Simulation summary

r2SCAN meta-GGA predicts that BaNiAlSi$_{2}$ (space group P4$_{2}$/mmc) has a calculated band gap of 0.0 eV.
r2SCAN+rVV10 predicts that monoclinic HfS$_{3}$(001)/orthorhombic AlInN$_{2}$(010) [wurtzite (10-10)] has a work of separation of 0.48 J/m², a shortest distance across of 2.97 Å and an interface dipole of -0.16 eV.
HSE06+D3 gives Li$_{2}$TeCl$_{6}$ (space group P$\bar{3}$1m) (+4.5% uniaxial strain parallel to [1$\bar{1}$00]) a calculated smallest direct gap of 3.492 eV, an energy relative to the unstrained cell of 4.731 meV/atom and a uniaxial stress, positive in tension of 1.404 GPa.
r2SCAN meta-GGA gives LaZrF$_{7}$ (space group P2$_{1}$) an elastic constant (C44) of 17.1 GPa, an elastic constant (C55) of 17.1 GPa, an elastic constant (C66) of 61.6 GPa, an elastic constant (C15) of 4.5 GPa, an elastic constant (C25) of 7.8 GPa and an elastic constant (C35) of -6.9 GPa.
r2SCAN+rVV10 predicts that Cs$_{3}$Au$_{2}$I$_{7}$ (space group I4/mmm) has a mean Bader basin volume (Cs) of 39.6 Å³, a mean Bader basin volume (Au) of 21.7 Å³ and a mean Bader basin volume (I) of 45.6 Å³.
r2SCAN+rVV10 gives Ba$_{3}$CaSe$_{4}$ (space group Cmmm) an energy above hull of 47 meV/atom, a cohesive energy of 4.80 eV/atom and a density of 4.75 g/cm³.
vdW-DF2 predicts that Ba2Au (space group P-3m1) (remark: without LO-TO splitting) has a highest zone-center phonon of 79 cm-1.
r2SCAN+rVV10 gives orthorhombic Co$_{2}$Si(101)/fcc Cu(111), coincidence cell 4 a work of separation of 3.66 J/m², a shortest distance across of 2.28 Å and a contact potential of -0.206 eV.
r2SCAN meta-GGA gives Sc$_{3}$Mg$_{2}$Rh (space group Cmmm) a colour CIELAB (L*) of 78, a colour CIELAB (a*) of -1, a colour CIELAB (b*) of 10 and a colour CIELAB (C*) of 10.
r2SCAN+rVV10 gives Bi$_{2}$Cu$_{2}$InO$_{4}$Te$_{2}$ (space group I4/mmm) a field gradient Vzz (O) of 3.45 ×10²¹ V/m², a field gradient's asymmetry (O) of 0.84, a quadrupole coupling size (O) of 2.14 MHz, a highest NQR line (O) of 0.580 MHz, a field gradient Vzz (Te) of -2.79 ×10²¹ V/m² and a field gradient's asymmetry (Te) of 0.00.
r2SCAN meta-GGA gives CuTiTe$_{2}$ (space group P2$_{1}$/m) (remark: metallic, and in good metals electrons carry most of the heat) a bulk over shear modulus of 1.62, a longitudinal sound speed of 3.92 km/s, a transverse sound speed of 2.28 km/s, a mean sound speed of 2.53 km/s, a Debye temperature of 263 K and a minimum lattice thermal conductivity of 0.57 W/(m K).
r2SCAN with HSE06 band edges gives interstitial O in Ba2ZnO3 (space group C2/c) (remark: further charges may be stable) a unpaired electrons (charge 0) of 0.00, a unpaired electrons (charge -1) of 1 and a unpaired electrons (charge -2) of 0.00.
a thermal average over PBEsol's bands (fitted to HSE06's, with spin-orbit coupling) predicts that 2H-SiC (carriers: both) has a holes' conductivity mass on HSE06's bands of 1.179 mₑ.
r2SCAN meta-GGA gives ZrTi$_{3}$N$_{4}$ (space group Pm$\bar{3}$m) a colour CIELAB (L*) of 88, a colour CIELAB (a*) of -6, a colour CIELAB (b*) of 59 and a colour CIELAB (C*) of 60.
r2SCAN+rVV10 with HSE06 band edges gives the tetragonal Ba$_{2}$SnO$_{4}$(001)/cubic BaSnO$_{3}$(100) heterointerface a valence offset (film less substrate) of 0.0979 eV and a conduction offset (film less substrate) of 1.94 eV.
r2SCAN meta-GGA predicts that Co2Ir (space group Immm) has a mean Bader charge (Co) of 0.34 e and a mean Bader charge (Ir) of -0.69 e.